{"formula": "Ni8Co3", "sg": "No. 12", "xc": "r2SCAN", "magnetic moment per atom [Bohr magnetons per atom]": 1.04}
{"formula": "GaInAg2Se4", "sg": "No. 82", "case": "Mg_{In}", "xc": "HSE06", "(0/-1) CTL above the VBM [eV]": 0.05, "(0/-1) CTL below the CBM [eV]": 1.13}
{"formula": "Hf6Zn6O", "sg": "Fd-3m", "xc": "r2SCAN", "reflectance (λ = 450 nm) [%]": 51, "reflectance (λ = 550 nm) [%]": 51, "reflectance (λ = 633 nm) [%]": 53, "reflectance (λ = 650 nm) [%]": 52}
{"formula": "InAg2Ca6", "sg": "No. 71", "xc": "r2SCAN", "stiffness coefficient c11 [GPa]": 48.1, "stiffness coefficient c12 [GPa]": 22.3, "stiffness coefficient c13 [GPa]": 20.9, "stiffness coefficient c22 [GPa]": 41.9, "stiffness coefficient c23 [GPa]": 14.3, "stiffness coefficient c33 [GPa]": 49.2}
{"formula": "AlZn2LiSe4", "sg": "No. 82", "xc": "SCAN+rVV10", "remark": "doubtful: it includes the strain energy of another functional's geometry", "ΔEf [eV atom⁻¹]": -0.99}
{"formula": "TiZnAs2O6", "sg": "No. 6", "xc": "HSE06", "calculated smallest direct band-gap energy Eg,dir [eV]": 4.21, "calculated band gap with SOC [eV]": 4.06}
{"formula": "GdRb2F6", "sg": "No. 189", "xc": "r2SCAN", "partial DOS of Gd 5d states at EF per eV and Gd atom": 0.008, "partial DOS of Gd 4f states at EF per eV and Gd atom": 0.70, "partial DOS of F 2p states at EF per eV and F atom": 1.37}
{"formula": "vanadium(V) oxyfluoride", "sg": "No. 8", "xc": "r2SCAN+rVV10", "hole effective mass at 24° from the normal to the ab plane [m_0]": 3.2, "m*h,b [m_0]": 7.1, "mh* at 5° from [10−1] [m_0]": 28}
{"formula": "AlAsS4", "sg": "P-42c", "xc": "r2SCAN + SOC", "spin-splitting energy ΔE (VB) [meV]": 0.00, "conduction band spin-splitting energy [meV]": 0.00}
{"formula": "AlSc6Te2", "sg": "No. 189", "xc": "r2SCAN", "ΔEf [eV atom⁻¹]": -0.72}
{"formula": "SmSeO3Cl", "sg": "No. 62", "xc": "r2SCAN", "volume per atom [A^3/atom]": 19.6}
{"formula": "W2CuYBa4O12", "sg": "No. 123", "xc": "r2SCAN", "mean Bader atomic volume of barium [Å³]": 22.4, "mean Bader atomic volume of yttrium [Å³]": 11.7, "mean Bader atomic volume of copper [Å³]": 11.1, "mean Bader atomic volume of tungsten [Å³]": 8.5, "mean Bader atomic volume of oxygen [Å³]": 13.3}
{"formula": "Ti2C", "sg": "P-3m1", "xc": "HSE06", "density of states N(E) averaged over approximately EF ± 0.2 eV [states/eV per atom]": 0.425, "avg. Fermi velocity vF [10⁵ m/s]": 3.959}
{"formula": "Ga9ZnY2", "sg": "No. 123", "xc": "r2SCAN", "occupation n_4d per Y atom": 2.4, "EF-referenced center of mass of the occupied Y 4d partial DOS [eV]": -2.76, "occupation n_3d per Zn atom": 9.9, "EF-referenced center of mass of the occupied Zn 3d partial DOS [eV]": -8.02, "occupation n_4s per Ga atom": 1.2, "EF-referenced center of mass of the occupied Ga 4s partial DOS [eV]": -6.03}
{"formula": "Sc4PN2", "sg": "No. 63", "xc": "r2SCAN", "ΔEf [eV atom⁻¹]": -1.69}
{"formula": "BiSb3Te6(010)", "sg": "No. 11", "case": "6.4 Å slab", "xc": "r2SCAN", "surface EA [eV]": 4.25}